crystal, space group, functional, result
Cr3Ga, Pm-3n, PBEsol, cell volume V 93.21 Å³; number of atoms in the cell 8; volume per atom 11.65 Å³
TaNb₂CN₂, C2/m, PBE, cell volume 263.2 Å³; number of formula units Z 4; volume per atom 10.97 Å³
Hf₂NbO₆, P-3m1, PBEsol, volume of the unit cell (9 atoms) 94.51 Å³; volume per atom 10.50 Å³
Co2Ag2Al3, Cm, SevenNet-l3i5 (machine-learned potential), cell volume V 211.5 Å³; number of formula units Z 2
ScGaO₃, R3c, PBE, cell volume (hexagonal axes) 331.3 Å³; number of formula units Z 6
TlBiSSe, C2/m, AM05, unit-cell volume (16 atoms) 454.8 Å³; volume per atom 28.42 Å³
stibnite-type Bi₂S₃, -, rev-vdW-DF2, cell volume V 499.3 Å³; number of formula units Z 4
Cu₃NiTe₄, P-43m, AM05, unit cell volume (Z = 1) 182.2 Å³